Calculated properties

With PBEsol, harmonic, we obtain for SnMgTl₂Te₄ in No. 121 (element: Tl) an ω_upper/ω_lower for the first phonon band gap (PBEsol, 1 if none) of 1.09, a PBEsol zero-point energy of 17.0 meV/atom, a vibrational entropy at 298 K (PBEsol) of 416.8 J/(mol K), a PBEsol harmonic phonon heat capacity CV at 298 K of 195.2 J/(mol K), a phonon band centre of the Tl sublattice (DFT-PBEsol) of 38 cm-1 and a PBEsol rms displacement of Tl along one axis at 298 K of 0.195 angstrom.